According to RS-DDH, Ag₂SiSe₂S [No. 36] has a computed band-gap energy of 1.62 eV.

According to DFT-r2SCAN, Sr₂BN₂Br [No. 166] (at 300 K) has a volumetric heat capacity at constant volume of 1.51 MJ/(m³ K).